Computed values

crystal	symmetry	theory	magnetization M [μ_B/atom]
triclinic CaGa2SiO6	P-1	r²SCAN	0.00